Simulation summary

Rb3W2Cl9 (rubidium tungsten chloride) [P63/mmc, no. 194] was studied in HSEsol, where its unit cell volume (Z = 2) equals 752.6 Å³ and its volume per atom equals 26.88 Å³.
Within r²SCAN+rVV10, Nd5TeSe4 [C2/m] is found to have a unit cell volume (20 atoms) of 546.2 Å³.
C14H14Cl2N2OHg [P-1, no. 2] was studied in HSE06+D3, where its unit cell volume (68 atoms) equals 757.2 Å³.
Within PET-OMat-S (machine-learned potential), Ir2Pt5Ge3Si5 [R3m, no. 160] is found to have a unit cell volume (hexagonal axes, Z = 3) of 788.7 Å³.